[PBEsol+DMFT] Ru2LuGeSi (Fmm2): electronic heat capacity coefficient γ = 5.790 mJ/(mol K²)
[PBEsol+DMFT] Ag3Pt6Rh (P3m1): electronic heat capacity coefficient γ = 31.30 mJ/(mol K²)